Computed values

Calculations on L12 Pt3Y with vdW-DF-cx yield a unit-cell volume of 67.74 Å³ and a number of formula units Z of 1.
Calculations on trigonal NbZrHfS6 (P3m1, no. 156) with PBE+D3(BJ) yield a unit-cell volume of 184.2 Å³ and a number of atoms in the cell of 9.
With PET-MAD-S 1.6 (machine-learned potential), we obtain for half-Heusler CdNaAs a unit-cell volume of 278.1 Å³ and a number of atoms in the cell of 12.
Calculations on W2MoReSe8 (Pm) with PBE+D3(BJ) yield a unit-cell volume of 243.1 Å³ and a number of atoms in the cell of 12.
Calculations on rhombohedral Sn3C (R-3m, no. 166) with BEEF-vdW yield a unit-cell volume (hexagonal axes) of 592.3 Å³ and a number of formula units Z of 6.
Calculations on monoclinic AlMoNb2Zr2 (C2/m, no. 12) with r2SCAN meta-GGA yield a unit-cell volume (Z = 2) of 228.4 Å³ and a volume per atom of 19.03 Å³.
With PET-MAD-S 1.6 (machine-learned potential), we obtain for trigonal Ca2SrF6 (P-3m1, no. 164) a unit-cell volume (9 atoms) of 129.7 Å³.
With PET-OMat-S (machine-learned potential), we obtain for hexagonal Rh5B4 (P6_3/mmc, no. 194) a unit-cell volume of 196.6 Å³, a number of atoms in the cell of 18 and a volume per atom of 10.92 Å³.
Calculations on monoclinic Tl2FrIF2 (P2_1/m, no. 11) with r2SCAN+rVV10 yield a unit-cell volume of 372.1 Å³ and a number of formula units Z of 2.
With r2SCAN meta-GGA, we obtain for Ba3ZnIn (P21/c) a unit-cell volume (20 atoms) of 890.6 Å³.
Calculations on InPb3Bi (Cm) with r2SCAN+rVV10 yield a unit-cell volume of 299.9 Å³ and a number of atoms in the cell of 10.
With r2SCAN+rVV10, we obtain for rhombohedral SnS (R3m, no. 160) a unit-cell volume (hexagonal axes, 6 atoms) of 147.2 Å³ and a volume per atom of 24.53 Å³.
Calculations on hexagonal AlNiHf (P-62m, no. 189) with r2SCAN meta-GGA yield a unit-cell volume of 138.9 Å³, a number of formula units Z of 3 and a volume per atom of 15.43 Å³.
With DFT (PBEsol), we obtain for Fe4Pt3Pd (C2/m) a unit-cell volume of 213.7 Å³ and a number of formula units Z of 2.
Calculations on orthorhombic In6Ra4O13 (Iba2, no. 45) with HSE06 hybrid DFT yield a unit-cell volume of 1503 Å³ and a number of formula units Z of 4.
Calculations on monoclinic Ta4CN3 (Pm, no. 6) with r2SCAN+SOC yield a unit-cell volume of 94.61 Å³ and a number of formula units Z of 1.